Computed values

- Y$_6$C$_2$Te$_3$Se (C2/m): r2SCAN meta-GGA plasma frequency 2.52 eV, rms Fermi velocity 3.71 ×10⁵ m/s, resistivity times mean free path 31.7 ×10⁻¹⁶ Ω m², lowest plasma frequency 1.74 eV, highest plasma frequency 3.29 eV, resistivity times mean free path along best axis 18.9 ×10⁻¹⁶ Ω m²